Crystal  Symmetry  Theory  Result
trigonal HfTiSe2Te2  P-3m1  rev-vdW-DF2  lowest optical phonon at the zone centre (negative if imaginary) 34.91 cm⁻¹
Y2Rh2In  Immm  r2SCAN  energy of formation -0.8 eV/atom